Calculated properties

Within r2SCAN meta-GGA, ordered YMg0.5Zn0.5 (No. 123) is found to have a hydrostatic bulk modulus of 51.9 GPa. ordered Cd0.5Hg0.5C2N2Se0.5S1.5 (No. 1) was studied in DFT (PBEsol), where its shear modulus (Hill average) equals 2.63 GPa, its Young's modulus (Hill average) equals 6.59 GPa, its highest zone-centre vibration of the computed cell equals 2162 cm⁻¹, its energy of mixing from CdHgC4N4Se4 and CdHgC4N4S4 in the I-4 structure equals -0.083 meV/atom, its Poisson's ratio (Hill average) equals 0.252 and its longitudinal speed of sound in a polycrystal equals 1.580 km/s. The (100) facet of SnSrK2O4 (No. 82) was studied in RPBE (remark: relaxed again to a volume 8% larger than its try's), where its adsorption energy of H by RPBE equals -0.29 eV. Within r2SCAN meta-GGA, the (110) facet of Ga2Ta6Ge9As (No. 5) is found to have a surface energy of 1.55 J/m². An atomically thin sheet of MnTiSe4 (No. 12) (2 ML) was studied in r2SCAN+rVV10, where its cleavage energy equals 0.34 J/m². Within r2SCAN meta-GGA, GaMg2Ca (No. 63) is found to have a unscreened plasma energy of free electrons of 4.24 eV, a least unscreened plasma energy over polarisations of 3.98 eV, a lowest plasmon of 11.50 eV, a plasmonic quality −ε1/ε2 at 633 nm of 0.49, a sunlight absorbed by an opaque piece of 35 % and a daylight through a 10 nm film of 19 %. Within r2SCAN+U, Ti4YCa3O12 (No. 6) is found to have a shear modulus of 96.6 GPa, a Young's modulus of 247 GPa, a Poisson ratio of 0.28, a density of 4.38 g/cm³, a hydrostatic bulk modulus of 188 GPa and a universal anisotropy index of 0.06. Y8P3SeS4 (No. 166) was studied in r2SCAN meta-GGA, where its wavelength (dip in reflectance) equals 560 nm and its reflectance (dip in reflectance) equals 5 %. Within r2SCAN meta-GGA, PdCo2Fe2Ni2 (No. 6) (Pm-type order, 42% pairs of dissimilar atoms) is found to have a computed band gap of 0.00 eV. potassium chromite (No. 194) was studied in r2SCAN+U, where its quadrupole coupling size (Cr) equals 4.73 MHz, its highest NQR line (Cr) equals 2.37 MHz, its field gradient Vzz (O) equals -2.32 ×10²¹ V/m², its field gradient's asymmetry (O) equals 0.05, its quadrupole coupling size (O) equals 1.43 MHz and its highest NQR line (O) equals 0.430 MHz. CrMn3Ni12 (P4/mmm) was studied in r2SCAN meta-GGA, where its computed band gap equals 0.00 eV. Within r2SCAN meta-GGA, La substituting for Ba in Ba2ScPd4Sb3 (C222) (1 in 6) is found to have a density of states within about 0.4 eV of the Fermi level of 0.533 states/eV per atom. iron phosphorus trisulfide (No. 2) was studied in r2SCAN+rVV10, where its nearest neighbours (P–S) equals 2.02 Å and its nearest neighbours (Fe–S) equals 2.42 Å. Within r2SCAN meta-GGA, V2PdO6 (No. 15) is found to have a shear modulus of 18.9 GPa, a Young's modulus of 51.2 GPa, a Poisson ratio of 0.36, a density of 4.03 g/cm³, a hydrostatic bulk modulus of 49.4 GPa and a universal anisotropy index of 15. Within r2SCAN+rVV10, Ag2Cd3Cl8 (C2/m) is found to have an energy of formation of -1.18 eV per atom. Tl3Hg2 (No. 220) was studied in r2SCAN meta-GGA, where its energy of formation equals 0.06 eV per atom. Within r2SCAN meta-GGA, Sc2YN3 (No. 164) (temperature: 600 K) is found to have a frequency below which heat is carried (50%) of 119 cm-1 and a frequency below which heat is carried (90%) of 372 cm-1. A lithium substitutional on zinc in ordered ZnTe0.75Se0.25 (No. 215) was studied in DD-RSH-CAM, where its transition level above valence band (0/-1) equals 0.08 eV and its transition level below conduction band (0/-1) equals 2.45 eV. Within PET-MAD-S 1.6 (machine-learned potential), ordered Cd0.25Hg0.75Te (No. 38) (shear strain of +3.6% between the [001] and [100] directions) is found to have a lowest optical phonon at the zone centre (negative if imaginary) of 12.87 cm⁻¹. Within r2SCAN meta-GGA, PdScAs (No. 186) is found to have a field gradient Vzz (Sc) of 0.82 ×10²¹ V/m², a field gradient's asymmetry (Sc) of 0.00, a quadrupole coupling size (Sc) of 4.37 MHz, a highest NQR line (Sc) of 0.937 MHz, a field gradient Vzz (As) of 5.58 ×10²¹ V/m² and a field gradient's asymmetry (As) of 0.00. Ni2MnPt2Fe2 (No. 12) was studied in DFT (PBEsol), where its density equals 12.88 g/cm³, its mean distance to the nearest neighbour equals 2.564 Å, its lattice constant a equals 8.301 Å, its lattice constant b equals 3.623 Å, its lattice constant c equals 5.836 Å and its β of the conventional cell equals 97.79 °. ReMo3S6Te2 (No. 8) (4 GPa) was studied in rev-vdW-DF2, where its density of states within about 0.4 eV of the Fermi level equals 0.256 states/eV per atom. Within r2SCAN meta-GGA, CuCaAs2O7 (No. 14) is found to have a rms displacement along one axis at 0 K (Ca) of 0.051 Å, a rms displacement along one axis at 0 K (Cu) of 0.042 Å, a rms displacement along one axis at 0 K (As) of 0.036 Å and a rms displacement along one axis at 0 K (O) of 0.061 Å. Within r2SCAN+U, MnMg2SbO6 (No. 1) (temperature: 600 K) is found to have a cubic forces at classical thermal displacements percent of harmonic of 20, a four phonon percent of heat carrying phonons scattering of 8 and a tunnelling percent of conductivity of 11.